Simulation summary

When the tetragonal BaTiO<sub>3</sub>(100)/rhombohedral NaTmS<sub>2</sub>(10-14) interface is calculated with r²SCAN+rVV10, the work of separation (WoS) is 1.76 J m-2, the shortest film–substrate distance is 2.36 Å and the interface dipole is -0.12 eV.
When TaVSi2P2 in P4mm is calculated with GAM, the atomic volume is 12.9 Å^3/atom.
We ran DFT (r2SCAN) on RaZn<sub>2</sub>As<sub>2</sub> in I4/mmm and found that its E above hull is 7 meV atom⁻¹, its cohesive energy per atom is 2.80 eV per atom, its crystallographic density D<sub>x</sub> is 7.02 g/cc and its formation enthalpy with spin-orbit coupling is -0.769 eV per atom.
We ran DFT (PBEsol) on HfGaAs in P4/nmm (remark: without LO-TO splitting) and found that its top zone-centre optical mode is 221 cm-1.